Simulation summary

Ti5PtSb2 (I4/mcm) / r2SCAN meta-GGA / cell volume V (32 atoms): 573.4 Å³ / volume per atom: 17.92 Å³
MgHfF₆ (C2/m, #12) / r2SCAN meta-GGA (remark: doubtful: the cell's symmetry or starting geometry may have kept it from a lower structure) / conventional cell volume: 251.2 Å³ / number of formula units Z: 2
Ti8Ga4N (P4/mbm) / r2SCAN meta-GGA / conventional cell volume (Z = 2): 391.6 Å³
Rb₂CdBr₃Cl (Immm, #71) / r2SCAN+rVV10 / unit cell volume: 477.7 Å³ / number of atoms in the cell: 14
orthorhombic zinc germanium nitride (Pna2₁, #33) / revPBE+D3 / unit-cell volume (16 atoms): 182.6 Å³
NbGe2 (Pnma) / GGA-PBE / unit-cell volume (12 atoms): 207.1 Å³
MgPd₂Ga₂ (C2/c, #15) / r2SCAN meta-GGA / unit cell volume (Z = 4): 320.4 Å³
FeRu2Ir6 (C2/m) / r2SCAN meta-GGA / unit-cell volume (18 atoms): 249.5 Å³
TaHfWMo (F4̄3m, #216) / r2SCAN meta-GGA / cell volume V (16 atoms): 278.5 Å³
CoNiGe₂ (Pmc2₁, #26) / r2SCAN+rVV10 / volume of the conventional unit cell (8 atoms): 103.6 Å³
Rb2PbPuS4 (P2/m) / r2SCAN+rVV10 / cell volume V: 229.7 Å³ / number of atoms in the cell: 8 / volume per atom: 28.71 Å³
V₃Ni₂ (I4/mmm, #139) / BLYP / unit-cell volume (10 atoms): 127.1 Å³ / volume per atom: 12.71 Å³